[r2SCAN meta-GGA] trigonal PtLiIO6 [P-31c]: effective mass of electrons = 2.00 m_0